Simulation summary

Q: What does DFT-HSE06 give for a Vac_Ag^0 center in Ag3Zn3In (P63/m) (vs. pure elements, 28 atoms/cell) (remark: doubtful: it includes the strain energy of another functional's geometry)?
A: The defect formation enthalpy ΔHf is 0.53 eV.

Task: estimate the DFT-r2SCAN result for a Vac_Pd^0 center in PdNiIn4 (Fmmm) (vs. pure elements, 24 atoms/cell).
Answer: defect formation enthalpy ΔHf 1.21 eV

Q: What does r²SCAN+U give for a neutral O vacancy in Mn8Sb15O29(AsO4) (Pm) (O-rich)?
A: The defect formation enthalpy ΔHf is 1.32 eV.

Q: What does DFT-r2SCAN give for a neutral Sn vacancy in AgSnF6 (P-1) (32-atom cell, from the pure elements)?
A: The defect formation enthalpy ΔHf is 11.51 eV.

Task: estimate the DFT-HSE06 result for a Vac_As^0 center in ordered GaAs0.25Sb0.75 (P-4m2) (vs. pure elements, 32 atoms/cell) (remark: doubtful: it includes the strain energy of another functional's geometry).
Answer: defect formation enthalpy ΔHf 3.62 eV

Task: estimate the DFT-r2SCAN result for a neutral P vacancy in CsPO2F2 (Pnma) (P-rich).
Answer: defect formation enthalpy ΔHf 10.86 eV

Task: estimate the SevenNet-0 (machine-learned potential) result for an O_i^0 center in K2SrThSe4 (P2/m) (vs. pure elements, 32 atoms/cell).
Answer: defect formation enthalpy ΔHf -1.33 eV

Task: estimate the DFT-r2SCAN result for a Vac_Mg^0 center in Mg2HfO4 (Fd-3m) (vs. pure elements, 28 atoms/cell).
Answer: defect formation enthalpy ΔHf 9.93 eV